Simulation summary

- BiSr3As (Pmmn): r2SCAN and r2SCAN+rVV10 clamped-ion dielectric permittivity ε(∞) 8.49, index of refraction (n) 2.91, double refraction 0.059, R (below Eg) 0.239, clamped-ion polarisability 30.6 Å³ per formula unit, maximum polar-mode LO frequency ωLO 184 1/cm
- Zr3NiRhPdAl3 (P-6): DFT-r2SCAN transition temperature Tc calculated with μ* set to 0.10 0.00 K, transition temperature Tc calculated with μ* set to 0.16 0.00 K
- SrS3 (strontium trisulfide) (Aea2), Br-on-S substitution, Wyckoff position 8b at (0.14, 0.17, 0.64), most favourable chemical potential limit for the defect: r2SCAN+rVV10 with HSE06 band edges (remark: further charges may be stable) formation energy ΔEf with the Fermi level at the center of the bandgap 0.08 eV
- TiAg3Te4 (P-43m): r2SCAN+rVV10 calculated density 5.72 g/cm³
- BeSiN2 (beryllium silicon nitride) (I-42d): DFT-PBEsol formation enthalpy -1.3 eV/atom
- Ti2Pd/GaAs (110) interface: DFT-r2SCAN interfacial energy 0.30 J m-2
- Lu3SeS2 (P-3m1): GAM D(E) averaged from about 0.2 eV below to about 0.2 eV above EF 0.502 states/eV per atom
- PtW3 (Pm-3n): DFT-HSE06 D(E) averaged from about 0.2 eV below to about 0.2 eV above EF 0.651 states/eV per atom
- rhombohedral In6WO12 (12-3-1)/rhombohedral AgScO2 (01-12) stack: r2SCAN+rVV10 separation work 1.58 J m-2, smallest cross-interface atomic separation 2.07 Å, interface dipole barrier 0.65 eV
- cubic CaS (100) on top of cubic CaTe (100): r2SCAN+rVV10 with HSE06 band edges valence band step from the substrate to the film -0.99 eV, conduction band step from the substrate to the film 0.38 eV
- CsMn2PuCl8 (R-3): r2SCAN+U+rVV10 size of the spin moment per manganese atom with spin-orbit interaction included 4.26 μB, size of the spin moment per plutonium atom with spin-orbit interaction included 4.56 μB
- CuLi2KO2 (I4/mmm): DFT-r2SCAN (remark: doubtful) electron effective mass m* 0.85 m_0
- Hf2Zr3Ir3 (P63/mcm): isotropic Eliashberg theory in r2SCAN Tc obtained from the isotropic Eliashberg equations with the r²SCAN functional 3.3 K
- GaLiSSe (I212121): PET-OMAD-S+D3(BJ) (machine-learned potential) atomic volume 20 Å^3/atom
- DyNaSe2 (R-3m): r2SCAN+rVV10 elastic shear modulus 30.3 GPa, elastic modulus 74.2 GPa, ν 0.22, calculated density 5.70 g/cm³, bulk modulus −V(∂P/∂V) 43.9 GPa, universal anisotropy factor AU 0.43
- AuAgS (P21/m): r2SCAN+rVV10 atomic volume 22 Å^3/atom
- Ta3S2 (I4/mmm): rVV10 softest optical mode frequency at q = 0 (negative if unstable) 60.75 1/cm
- HfO2 (hafnium dioxide) (Pca21), Ti-on-Hf substitution paired with an O monovacancy: DFT-r2SCAN binding energy for Ti_Hf (q = 0) + V_O (q = +2) → (Ti_Hf–V_O) (q = +2) (isolated defects minus complex) 0.64 eV, binding energy for Ti_Hf (q = -1) + V_O (q = +2) → (Ti_Hf–V_O) (q = +1) (isolated defects minus complex) 1.14 eV, binding energy for Ti_Hf (q = -1) + V_O (q = 0) → (Ti_Hf–V_O) (q = -1) (isolated defects minus complex) 0.29 eV, binding energy for Ti_Hf (q = -2) + V_O (q = 0) → (Ti_Hf–V_O) (q = -2) (isolated defects minus complex) 0.32 eV, binding energy for Ti_Hf (q = -2) + V_O (q = -2) → (Ti_Hf–V_O) (q = -4) (isolated defects minus complex) -0.06 eV
- K2Dy4Cu4S9 (C2/m): DFT-r2SCAN K-site Vzz -1.12 ×10²¹ V/m², K quadrupolar asymmetry parameter ηQ 0.23, abs(CQ) for K 1.64 MHz, highest ν_NQR(K) 0.825 MHz
- AgPdRhO4 (Imma): r2SCAN+SOC (remark: The undoped crystal's own electrons and holes change the coefficient by 10 μV/K or more up to 10¹⁸ per cm³ at 300 K, up to 10²⁰ at 600 K and up to 10²¹ at 900 K, and the second set's often at heavier doping and lower temperature too. Those values, of which some even have their sign reversed, hang on the gap, and on giving electrons and holes the same relaxation time. r2SCAN usually makes a gap too narrow. HSE06 gives these bands a gap of 1.21 eV) Seebeck tensor component Scc at 300 K without doping -98 μV K⁻¹, Seebeck tensor component Scc at 600 K without doping -103 μV K⁻¹, Seebeck tensor component Scc at 900 K without doping -86 μV K⁻¹
- Cs2Rb3Cl5 (C2/m): DFT-HSE06 calculated Eg 5.9 eV
- hexagonal AgCoO2 (10-10)/tetragonal BaTiO3 (110) stack: r2SCAN+rVV10 separation work 0.839 J m-2, smallest cross-interface atomic separation 2.02 Å, interface dipole barrier 1.01 eV
- PdSc2Mg2 (I4/mmm), (1 1 0)-oriented surface, 6.9 Å thick film: DFT-PBEsol (remark: doubtful) D(E) averaged from about 0.2 eV below to about 0.2 eV above EF 0.921 states/eV per atom
- MgZn2Te3 (C2221), (110) surface, 11.8 Å film: SevenNet-0 (machine-learned potential) specific surface energy 0.3 J m-2